Computed values

r²SCAN+rVV10 predicts that AlN (10-10) (P6_3mc) grown on Ca3BN3 (110) (P4/mmm), fit 2 has a work per unit area to separate the interface into two free surfaces of 1.42 J m⁻², a shortest interatomic distance across the interface of 2.07 Å and an interfacial dipole shift of 1.65 eV.
r²SCAN+rVV10 predicts that Ti (0001) (P6_3/mmc) grown on Ti6O (10-11) (P-31c), fit 2 has a work per unit area to separate the interface into two free surfaces of 4.18 J m⁻², a shortest interatomic distance across the interface of 2.62 Å and a V_CPD of 1.09 eV.
r²SCAN+rVV10 predicts that TlInSe2 (110) (I4/mcm) grown on K2S (111) (Fm-3m) has a work per unit area to separate the interface into two free surfaces of 0.34 J m⁻², a shortest interatomic distance across the interface of 2.68 Å and an interfacial dipole shift of 1.51 eV.
r²SCAN+rVV10 predicts that Al (100) (Fm-3m) grown on Ru5Si3 (010) (Pbam), fit 2 has a work per unit area to separate the interface into two free surfaces of 3.55 J m⁻², a shortest interatomic distance across the interface of 2.37 Å and a V_CPD of -0.424 eV.
r²SCAN+rVV10 predicts that YCuS2 (100) (Pnma) grown on MgF2 (110) (P4_2/mnm) has a work per unit area to separate the interface into two free surfaces of 1.12 J m⁻², a shortest interatomic distance across the interface of 2.31 Å and an interfacial dipole shift of 0.15 eV.
r²SCAN+rVV10 gives TaIr3 (111) (Pm-3m) grown on SiS2 (100) (Ibam) (remark: this method failed a lab check: work of separation) a work per unit area to separate the interface into two free surfaces of 1.84 J m⁻².
r²SCAN+rVV10 predicts that ScPt3 (111) (Pm-3m) grown on HfO2 (111) (Fm-3m) (remark: this method failed a lab check: work of separation) has a work per unit area to separate the interface into two free surfaces of 1.35 J m⁻².
r²SCAN+rVV10 gives Ba2MgWO6 (100) (Fm-3m) grown on Si (110) (Fd-3m), fit 2 a work per unit area to separate the interface into two free surfaces of 1.31 J m⁻², a shortest interatomic distance across the interface of 1.71 Å and an interfacial dipole shift of -1.77 eV.
r²SCAN+rVV10 gives CdCN2 (01-12) (R-3m) grown on Ag2ZnSiO4 (010) (Pc) a work per unit area to separate the interface into two free surfaces of 1.16 J m⁻², a shortest interatomic distance across the interface of 2.05 Å and an interfacial dipole shift of -0.65 eV.
r²SCAN+rVV10 gives InP (111)B (F-43m) grown on GaGeTe (0001) (R-3m) a work per unit area to separate the interface into two free surfaces of 0.28 J m⁻², a shortest interatomic distance across the interface of 3.82 Å and an interfacial dipole shift of 1.07 eV.
r²SCAN+rVV10 gives Pa-3 RuS2(100) on P4/nmm SnO(001) a work per unit area to separate the interface into two free surfaces of 1.36 J m⁻², a shortest interatomic distance across the interface of 2.65 Å and an interfacial dipole shift of 1.14 eV.
r²SCAN+rVV10 gives Mo2N (001) (I4_1/amd) grown on Mo (100) (Im-3m) a work per unit area to separate the interface into two free surfaces of 6.20 J m⁻², a shortest interatomic distance across the interface of 2.01 Å and a V_CPD of -0.507 eV.